Computed values

Formula & Space group & Case & Functional & Remark & Electronic DOS in a window of about ±0.2 eV centered on the Fermi energy [states/eV per atom] \\
\hline
Ca$_2$LaGa$_6$ & No. 191 & (10$\bar{1}$0)-oriented surface, 19.1-Å-thick slab & WC & - & 0.705 \\
Sc$_4$RuPd$_2$Zn & No. 166 & - & PBEsol & doubtful: the k-mesh, or the interpolation on it, may be too coarse & 0.565 \\